Calculated properties

Within PBEsol on HSE06 bands + spin-orbit coupling, YScIn₂N₄ in P4mm, no. 99 (uniaxially strained by -3% along [001]) (remark: doubtful) is found to have a directionally averaged electron mobility at room temperature of 100.3 cm²/(V s), a longitudinal electron mobility (parallel to stress, 300 K) of 0.002 cm²/(V s), a μn (⊥ stress, avg., 300 K) of 150.4 cm²/(V s) and a 300 K mobility of holes in the loading direction of 81.75 cm²/(V s).

r-BN (at 4 GPa) was studied in PBEsol on HSE06 bands + spin-orbit coupling, where its directionally averaged electron mobility at room temperature equals 293.2 cm²/(V s), its μn (⊥ c, T = 300 K) equals 341.9 cm²/(V s), its electron mobility along the c axis at room temperature equals 195.9 cm²/(V s), its Tr(μh)/3 at room temperature equals 133.7 cm²/(V s), its basal-plane μp at room temperature equals 179.7 cm²/(V s) and its hole mobility along the c axis at room temperature equals 41.62 cm²/(V s). Experiment gives BN (cubic, F-43m) a hole mobility of 500 cm²/(V s) (300 K, p-type, acceptor concentration 5e18 cm-3). Experiment gives BN (cubic, F-43m) at ambient pressure a hole mobility of 500 cm²/(V s) (300 K). Experiment gives BN (zincblende, F-43m) an electron mobility of 200 cm²/(V s) (n-type, highest achieved, donor density 6e16 cm-3).

Within PBEsol on HSE06 bands + spin-orbit coupling, CsBaAs in P4/nmm is found to have a directionally averaged electron mobility at room temperature of 134.3 cm²/(V s), a μn (⊥ c, T = 300 K) of 136.8 cm²/(V s) and an electron mobility along the c axis at room temperature of 129.3 cm²/(V s).

Within PBEsol on HSE06 bands + spin-orbit coupling, ZnIn₂GeN₄ in I4̄2m, no. 121 is found to have a directionally averaged electron mobility at room temperature of 1498 cm²/(V s), a μn (⊥ c, T = 300 K) of 1499 cm²/(V s), an electron mobility along the c axis at room temperature of 1497 cm²/(V s), a Tr(μh)/3 at room temperature of 55.32 cm²/(V s), a basal-plane μp at room temperature of 54.36 cm²/(V s) and a hole mobility along the c axis at room temperature of 57.25 cm²/(V s).